Task: estimate the DFT (PBEsol) result for AlBP₂ (Cm, no. 8).
Answer: α_V/3 (300 K) 2.684 ×10⁻⁶ K⁻¹, macroscopic Grüneisen parameter at 300 K 0.456, C_p(300 K) 74.16 J/(mol K) and S at 298.15 K 66.64 J/(mol K)